Calculated properties

We ran PBEsol on USi2 [I41/amd] and found that its cell volume V (Z = 4) is 207.1 Å³.

When W2RuNi [P4/mmm] is calculated with PET-OMat-S (machine-learned potential), the cell volume V is 56.66 Å³ and the number of formula units Z is 1.

We ran RPBE on B2 NiMn and found that its cell volume V (2 atoms) is 25.52 Å³ and its volume per atom is 12.76 Å³.

We ran r²SCAN on ScIr2Si2 [I4/mmm] and found that its cell volume V (Z = 2) is 156.0 Å³.

We ran PBE on orthorhombic Sc₃Co₆Ga₅ [Pmmn] and found that its cell volume V (Z = 2) is 401.2 Å³.

We ran r²SCAN+rVV10 on Mn5CP2 [Pbam] and found that its cell volume V (16 atoms) is 179.0 Å³.

When ScGe2InTe5 [P3m1] is calculated with r²SCAN+rVV10, the cell volume V (9 atoms) is 259.6 Å³ and the volume per atom is 28.85 Å³.

When rhombohedral AlCrO₂ [R3̄m] is calculated with r²SCAN+U, the cell volume V (hexagonal axes) is 125.9 Å³ and the number of formula units Z is 3.

When tetragonal Ba₄Mg₄CuAg₃ [I4mm] is calculated with HSE12s, the cell volume V (24 atoms) is 786.9 Å³ and the volume per atom is 32.79 Å³.

When tetragonal SnBiO₂I [I4mm] is calculated with r²SCAN+rVV10, the cell volume V (10 atoms) is 218.6 Å³ and the volume per atom is 21.86 Å³.

When orthorhombic lithium thiogallate (LiGaS₂) [Amm2] is calculated with SOGGA, the cell volume V is 620.9 Å³ and the number of atoms in the cell is 32.

When PbSn4SeTe4 [I4/mmm] is calculated with PBEsol, the cell volume V is 610.8 Å³, the number of atoms in the cell is 20 and the volume per atom is 30.54 Å³.

We ran r²SCAN+rVV10 on tetragonal RuIn₃ [P4₂/mnm] and found that its cell volume V (16 atoms) is 355.0 Å³.

We ran N12 on Cd2Zn3S2Te3 [R3m] and found that its cell volume V (hexagonal axes) is 804.6 Å³ and its number of formula units Z is 3.

We ran PET-OMat-S+D3(BJ) (machine-learned potential) on wurtzite boron phosphide and found that its cell volume V is 45.78 Å³, its number of formula units Z is 2 and its volume per atom is 11.45 Å³.

When Cs2TiAs2 [Ibam] is calculated with r²SCAN+rVV10, the cell volume V (Z = 4) is 733.6 Å³ and the volume per atom is 36.68 Å³.